First-principles data

Pd3In (Pm-3m) was studied in GGA-PBEsol, where its bulk modulus equals 173 GPa.
Within MACE-MPA-0 (machine-learned potential), Co3CuAl2 (P4mm) is found to have a bulk modulus of 155 GPa.
Cd3HgSeTe3 (Cm) was studied in GGA-PBEsol, where its bulk modulus equals 43 GPa.
Hf2ZrNi2Pt2As4 (Pm) was studied in r²SCAN, where its bulk modulus equals 140 GPa.
Within r²SCAN, Sm(SeO3)Cl (Pnma) is found to have a bulk modulus of 39 GPa.
Ba2SrSeO6 (Fm-3m) was studied in r²SCAN, where its bulk modulus equals 117 GPa.
Within PET-OMat-S (machine-learned potential), BaBiSbO6 (P312) is found to have a bulk modulus of 76 GPa.
Within r²SCAN, Ca3GaAs3 (Pnma) is found to have a bulk modulus of 50 GPa.